Calculations on C10H12O2 (space group No. 2) with r²SCAN+rVV10 yield an energy above the convex hull of 311 meV per atom, an atomisation energy per atom of 4.68 eV/atom and a density ρ of 1.25 g/cm^3.
With HSE06+BSE, we obtain for GaTaO4 (space group C2/m) a lowest direct exciton binding energy of 1.060 eV, a lowest bright exciton energy of 5.310 eV and a refractive index at 589 nm including excitonic effects of 2.073.
With r²SCAN+rVV10, we obtain for Nd2TbTe6Tl3 (space group No. 12) an effective mass of holes along c* of 0.18 mₑ, a hole effective mass along [010] of 0.25 mₑ and an effective hole mass parallel to a of 0.25 mₑ.
With DFT-r2SCAN, we obtain for Ag2AlO4Sc (space group No. 10) a magnetization M of 0.00 μB/atom.
Calculations on valence-band holes in BIT (space group No. 139) with HSE06 + spin-orbit coupling yield a thermopower at 600 K for a doping level of 1e+18 cm⁻³ of 588 μV/K, a thermopower at 600 K for a doping level of 1e+19 cm⁻³ of 390 μV/K, a thermopower at 600 K for a doping level of 1e+20 cm⁻³ of 193 μV/K and a thermopower at 600 K for a doping level of 1e+21 cm⁻³ of 51 μV/K.
Calculations on Cd7MgO8 (space group No. 156) with DFT-HSE06 yield an enthalpy of formation of -1.22 eV/atom.
With DFT-r2SCAN, we obtain for Co_Al (site 1 of 3) in Al5Rh4Ta (space group No. 123) (1 in 20) a ΔE_sub of 2.21 eV.
With SevenNet-0 (machine-learned potential), we obtain for MgO8P2Sn (space group No. 12) (-1% biaxial strain in the (100) plane) a mean atomic volume of 11.8 A^3/atom.